Calculated properties

crystal  space group  theory  result
Al3 Ga2 N6 Y1  P3m1, No. 156  PET-OMAD-S (machine-learned potential)  volume of the unit cell 142.5 Å³; number of atoms in the cell 12
Bi1 I1  Fm-3m, No. 225  r2SCAN+D3(BJ)  volume of the unit cell 296.7 Å³; number of formula units Z 4